r2SCAN+rVV10 gives amorphous Si0.143B0.762C0.095:H (16 at.% H, mass density 2.343 g cm⁻³) (remark: a learned potential made the glass) a Young's modulus of 248.502 GPa, a mean coordination of 5.363, a mean bond length of 1.824 Å, a formation energy of 0.217 eV/atom and a pressure of 3.702 GPa. DFT (r2SCAN) gives La5YGa6 (Cmmm, no. 65) a resistivity times mean free path along worst axis of 28.8 ×10⁻¹⁶ Ω m². DFT (r2SCAN) predicts that Ca3Ti3Cu4 (P6_3/m, no. 176) has a volume of 21.9 Å³ per atom. DSH gives KTlS3 (Cmc2_1, no. 36) a computed band gap of 2.31 eV.